At the r2SCAN+U shifted to the HSE06 gap level, triclinic Sr12Co10O27 [P1] shows a computed onset above band gap of 0.20 eV, an onset of direct absorption at 10 per μm of 3.43 eV, a direct absorption at 589 nm of 0.00 per μm and an efficiency of an ideal solar cell 0.5 μm thick by direct absorption of 10.3 %.